Simulation summary

compound & space group & system & method & remark & result \\
\hline
Rb$_2$SmTmO$_4$ & No. 10 & - & r2SCAN meta-GGA & 4f levels left out & energy above hull 11 meV/atom; density 6.67 g/cm³ \\
Sr2CaPd9 & R-3m & - & r2SCAN meta-GGA & - & field gradient Vzz (Sr) 0.74 ×10²¹ V/m²; field gradient's asymmetry (Sr) 0.00; quadrupole coupling size (Sr) 5.47 MHz; highest NQR line (Sr) 0.911 MHz; field gradient Vzz (Ca) 3.05 ×10²¹ V/m²; field gradient's asymmetry (Ca) 0.00 \\
InGaAs$_2$O$_8$ & No. 5 & - & r2SCAN meta-GGA & - & static permittivity 5.7 \\
In3Al5As3Sb5 & R3m & - & HSE06 hybrid DFT & doubtful: it includes the strain energy of another functional's geometry & energy of formation -0.31 eV/atom \\
BaMg3Au & P21/m & - & r2SCAN meta-GGA & - & resistivity times mean free path along worst axis 22.7 ×10⁻¹⁶ Ω m² \\
SrTaO$_3$ & No. 127 & - & r2SCAN meta-GGA & has imaginary modes & most imaginary phonon frequency -25 cm-1 \\
Y$_6$PtZn$_5$ & No. 65 & - & r2SCAN meta-GGA & - & mean Bader basin volume (Y) 16.9 Å³; mean Bader basin volume (Pt) 33.3 Å³; mean Bader basin volume (Zn) 26.5 Å³ \\
PrZn11 & I41/amd & neutral Pr vacancy, Pr-rich & r2SCAN meta-GGA & - & defect formation energy 3.45 eV \\